First-principles data

1. β-Al0.75In0.25GaO3/β-In0.25Ga1.75O3 on β-Al0.75In0.25GaO3(010): a dielectric-dependent hybrid with spin–orbit coupling conduction band offset E_c(β-In0.25Ga1.75O3) − E_c(β-Al0.75In0.25GaO3) -0.737 eV, calculated bandgap of β-Al0.75In0.25GaO3 5.548 eV, calculated bandgap of β-In0.25Ga1.75O3 4.841 eV
2. trigonal Ga2Zn2MgBa (space group P-3m1, trigonal): HSE06 hybrid DFT compression modulus 47 GPa
3. trigonal ordered HfNbMn3Ga0.5Al0.5 (space group P-3m1, trigonal), (11-20) facet: r2SCAN meta-GGA surface formation energy 2.08 J m-2
4. Hg3MgS2Se2 (space group Cmm2): DFT-LDA calculated energy band gap 0.00 eV